First-principles data

formula	space group	method	n(La 5d) per atom summed over filled states	mean energy of the filled lanthanum 5d states measured from the Fermi level [eV]	n(La 4f) per atom summed over filled states	mean energy of the filled lanthanum 4f states measured from the Fermi level [eV]	n(Co 3d) per atom summed over filled states	mean energy of the filled cobalt 3d states measured from the Fermi level [eV]
La2Co2Ga	Immm	r²SCAN	2.3	-1.95	0.2	-1.30	7.9	-1.68